First-principles data

Formula & Functional & Remark & Result \\
\hline
crystal of CuGaO$_{2}$ with sodium doping of 10^18 per cm³, thermally annealed at 400 °C following 900 °C growth at anion share 1 and copper share 0 under hydrogen at 10^−2 bar & our DFT code (r2SCAN) & hydrogen from H2 or its compound with the anion, whichever gives it the lower chemical potential & log₁₀ of the valence-band hole concentration in cm⁻³ 19.69; log₁₀(solubility/cm⁻³) 20.13; supersaturation of the dopant -0.503 eV \\
4H-SiC, doped with 10^20.2 cm⁻³ Al, grown at 2200 °C with anion share 1 and 10^−1 bar of hydrogen, annealed at 1200 °C & HSE06 defect energies in mass action & hydrogen from H2 or its compound with the anion, whichever gives it the lower chemical potential & log₁₀ of the valence-band hole concentration in cm⁻³ 19.21; supersaturation of the dopant -0.0959 eV \\
InP:Zn ([Zn] = 10^16.72 cm⁻³, growth temperature 800 °C, anion share 0.55) & our DFT code (r2SCAN) & - & log₁₀ of the valence-band hole concentration in cm⁻³ 16.71; acceptor transition level relative to the VBM 0.0331 eV; log₁₀(solubility/cm⁻³) 19.46; supersaturation of the dopant -0.908 eV \\
GaSe, doped with 10^17 cm⁻³ Be, grown at 650 °C with anion share 1 & VASP (PBEsol) & - & log₁₀ of the valence-band hole concentration in cm⁻³ 16.78; log10 of the compensating charge concentration in cm⁻³ 15.2; supersaturation of the dopant -0.0810 eV \\
beryllium-doped BAs with a dopant concentration of 10^19 cm⁻³, annealed at 600 °C after growth at 900 °C, an anion share of 0 and a hydrogen partial pressure of 10^−1 bar & VASP (PBEsol) & - & log₁₀ of the valence-band hole concentration in cm⁻³ 19.00; log₁₀(solubility/cm⁻³) 19.87; supersaturation of the dopant -0.384 eV \\
magnesium-doped GaAs containing 50 mol% GaP, with a dopant concentration of 10^20 cm⁻³, after growth in 10^−1 bar of hydrogen at 1000 °C and anion share 0.8 followed by annealing at 550 °C & VASP (PBEsol) & - & log₁₀ of the valence-band hole concentration in cm⁻³ 20.00; log10 of the compensating charge concentration in cm⁻³ 17.22; supersaturation of the dopant 0.140 eV \\
CuI:Se ([Se] = 10^16.5 cm⁻³, growth temperature 200 °C, anion share 0.7) & VASP (PBEsol with hybrid band edges) & - & log₁₀ of the valence-band hole concentration in cm⁻³ 18.55; acceptor transition level relative to the VBM 0.375 eV; log₁₀(solubility/cm⁻³) 15.09; supersaturation of the dopant 0.0661 eV \\
GaAs, doped with 10^18 cm⁻³ Ge, grown at 900 °C with anion share 0 and 10^−3.5 bar of hydrogen, annealed at 350 °C & our DFT code (r2SCAN) & - & log₁₀ of the valence-band hole concentration in cm⁻³ 18.00; log10 of the compensating charge concentration in cm⁻³ 12.59; log₁₀(solubility/cm⁻³) 20.35; supersaturation of the dopant -1.02 eV \\
GaSb with 30% GaAs, doped with 10^19.35 cm⁻³ Zn, grown at 500 °C with anion share 0.6 and 10^−1 bar of hydrogen, annealed at 400 °C & VASP (PBEsol) & - & log₁₀ of the valence-band hole concentration in cm⁻³ 19.35; acceptor transition level relative to the VBM 0.0137 eV; log₁₀(solubility/cm⁻³) 20.57; supersaturation of the dopant -0.540 eV \\
WSe$_{2}$:Nb ([Nb] = 10^20.55 cm⁻³, growth temperature 1100 °C, anion share 0.52) & our DFT code (r2SCAN) & - & log₁₀ of the valence-band hole concentration in cm⁻³ 20.55; log₁₀(solubility/cm⁻³) 21.08; supersaturation of the dopant -0.359 eV \\
Be-doped (10^17.9 cm⁻³) GaAs alloyed with 5% GaP and grown at 1000 °C with an anion share of 0.7 & VASP (PBEsol with hybrid band edges) & - & log₁₀ of the valence-band hole concentration in cm⁻³ 17.83; acceptor transition level relative to the VBM 0.0211 eV; supersaturation of the dopant -1.29 eV \\
sulfur-doped CuBr with a dopant concentration of 10^17 cm⁻³, grown at 350 °C with anion share 0.4 and a hydrogen partial pressure of 10^0 bar & VASP (PBEsol with hybrid band edges) & hydrogen from H2 or its compound with the anion, whichever gives it the lower chemical potential & log₁₀ of the valence-band hole concentration in cm⁻³ 15.76; log10 of the compensating charge concentration in cm⁻³ 20.02; log₁₀(solubility/cm⁻³) 20.36; supersaturation of the dopant -0.577 eV \\
magnesium-doped InP containing 15 mol% AlP, with a dopant concentration of 10^18.3 cm⁻³, after growth in 10^−1 bar of hydrogen at 720 °C and anion share 0.75 followed by annealing at 550 °C & our DFT code (r2SCAN) & - & log₁₀ of the valence-band hole concentration in cm⁻³ 18.18; acceptor transition level relative to the VBM 0.0417 eV; supersaturation of the dopant -0.185 eV \\
InAs:Zn ([Zn] = 10^15.8 cm⁻³, growth temperature 550 °C, anion share 1) & VASP (PBEsol with hybrid band edges) & - & log₁₀ of the valence-band hole concentration in cm⁻³ 14.67; log10 of the compensating charge concentration in cm⁻³ 16.35; supersaturation of the dopant -0.652 eV \\
BP:Be ([Be] = 10^20.35 cm⁻³, growth temperature 1100 °C, anion share 0.5) & VASP (PBEsol with hybrid band edges) & - & log₁₀ of the valence-band hole concentration in cm⁻³ 20.00; acceptor transition level relative to the VBM 0.0792 eV; log₁₀(solubility/cm⁻³) 18.90; supersaturation of the dopant 0.663 eV \\
GaAs:Be ([Be] = 10^20.5 cm⁻³, growth temperature 900 °C, anion share 0.7) & VASP (PBEsol with hybrid band edges) & - & log₁₀ of the valence-band hole concentration in cm⁻³ 20.26; supersaturation of the dopant 0.00708 eV \\
WS2, doped with 10^19.5 cm⁻³ Nb, grown at 700 °C with anion share 0.8 & VASP (PBEsol) & - & log₁₀ of the valence-band hole concentration in cm⁻³ 18.99; supersaturation of the dopant -0.627 eV \\
Ge, doped with 10^20.25 cm⁻³ Ga, grown at 900 °C with 10^0 bar of hydrogen, annealed at 725 °C & VASP (PBEsol with hybrid band edges) & - & log₁₀ of the valence-band hole concentration in cm⁻³ 20.25; acceptor transition level relative to the VBM 0.00817 eV \\
ZnTe:Li ([Li] = 10^17 cm⁻³, growth temperature 570 °C, anion share 1) & VASP (PBEsol with hybrid band edges) & - & log₁₀ of the valence-band hole concentration in cm⁻³ 16.94; log10 of the compensating charge concentration in cm⁻³ 15.47; log₁₀(solubility/cm⁻³) 19.99; supersaturation of the dopant -0.502 eV \\
SnSe doped with sodium (10^18 cm⁻³) and lead (10^18.4 cm⁻³) at a growth temperature of 400 °C and an anion share of 1 & our DFT code (r2SCAN) & - & log₁₀ of the valence-band hole concentration in cm⁻³ 19.73; acceptor transition level relative to the VBM 0.00104 eV; log10 of the compensating charge concentration in cm⁻³ 12.14; log₁₀(solubility/cm⁻³) 20.18; supersaturation of the dopant -0.364 eV \\
beryllium-doped BP containing 40 mol% BAs, with a dopant concentration of 10^18.5 cm⁻³, after growth in 10^−3 bar of hydrogen at 900 °C and anion share 0.4 followed by annealing at 575 °C & VASP (PBEsol with hybrid band edges) & - & log₁₀ of the valence-band hole concentration in cm⁻³ 18.27; supersaturation of the dopant -0.129 eV \\
WSe2 with 10% MoSe2, doped with 10^20.6 cm⁻³ Ta, grown at 1100 °C with anion share 0.6 & VASP (PBEsol with hybrid band edges) & - & log₁₀ of the valence-band hole concentration in cm⁻³ 20.60; log₁₀(solubility/cm⁻³) 20.83; supersaturation of the dopant -0.152 eV \\
ZnSe, doped with 10^19.5 cm⁻³ Li, grown at 800 °C with anion share 1 & our DFT code (r2SCAN) & - & log₁₀ of the valence-band hole concentration in cm⁻³ 19.48; acceptor transition level relative to the VBM 0.0820 eV; supersaturation of the dopant -0.191 eV \\
CuGaSe$_{2}$ doped with lithium (10^16 atoms/cm³) and silver (10^20.7 atoms/cm³), grown in 10^−2 bar of hydrogen at 710 °C (anion share 1, copper share 0.8) and subsequently heat-treated at 400 °C & VASP (PBEsol) & - & log₁₀ of the valence-band hole concentration in cm⁻³ 21.00; acceptor transition level relative to the VBM 0.0408 eV; log10 of the compensating charge concentration in cm⁻³ 19.69 \\
Si co-doped with B (10^20.63 cm⁻³) and As (10^20.3 cm⁻³) and grown at 900 °C & VASP (PBEsol) & - & log₁₀ of the valence-band hole concentration in cm⁻³ 20.36; acceptor transition level relative to the VBM 0.0263 eV; log₁₀(solubility/cm⁻³) 19.84; supersaturation of the dopant 0.284 eV \\
GaSb, doped with 10^20.37 cm⁻³ Zn, grown at 700 °C with anion share 0.6 and 10^−1 bar of hydrogen, annealed at 400 °C & our DFT code (r2SCAN) & - & log₁₀ of the valence-band hole concentration in cm⁻³ 20.37; acceptor transition level relative to the VBM 0.0106 eV; supersaturation of the dopant -0.333 eV \\
gallium-doped silicon grown at 1200 °C with a dopant concentration of 10^19.5 cm⁻³ & VASP (PBEsol with hybrid band edges) & - & log₁₀ of the valence-band hole concentration in cm⁻³ 19.50; acceptor transition level relative to the VBM 0.0431 eV; supersaturation of the dopant -0.286 eV \\
4H-SiC grown at T = 2200 °C with anion share 1 and doped with Ga to 10^19.4 cm^-3 & VASP (PBEsol with hybrid band edges) & - & log₁₀ of the valence-band hole concentration in cm⁻³ 15.86; supersaturation of the dopant -0.0546 eV \\
tantalum-doped MoS$_{2}$ containing 5 mol% WS$_{2}$, with a dopant concentration of 10^20.6 cm⁻³, after growth in 10^−4 bar of hydrogen at 900 °C and anion share 0.85 followed by annealing at 675 °C & our DFT code (r2SCAN) & hydrogen from H2 or its compound with the anion, whichever gives it the lower chemical potential & log₁₀ of the valence-band hole concentration in cm⁻³ 20.60; log₁₀(solubility/cm⁻³) 20.74; supersaturation of the dopant -0.0980 eV \\
Nb-doped (10^17.5 cm⁻³) WSe$_{2}$ alloyed with 10% WS$_{2}$ and grown at 1025 °C with an anion share of 0.7 & VASP (PBEsol with hybrid band edges) & - & log₁₀ of the valence-band hole concentration in cm⁻³ 17.01; log₁₀(solubility/cm⁻³) 20.76; supersaturation of the dopant -1.48 eV \\
CdTe:Ag ([Ag] = 10^17.4 cm⁻³, growth temperature 300 °C, anion share 0.8) & our DFT code (r2SCAN) & - & log₁₀ of the valence-band hole concentration in cm⁻³ 17.27; log₁₀(solubility/cm⁻³) 18.86; supersaturation of the dopant -0.297 eV \\
4H-SiC, doped with 10^20.2 cm⁻³ Al, grown at 2000 °C with anion share 1 and 10^−1 bar of hydrogen, annealed at 1200 °C & VASP (PBEsol) & hydrogen from H2 or its compound with the anion, whichever gives it the lower chemical potential & log₁₀ of the valence-band hole concentration in cm⁻³ 19.77; log10 of the compensating charge concentration in cm⁻³ 16.11; log₁₀(solubility/cm⁻³) 20.53; supersaturation of the dopant -0.329 eV \\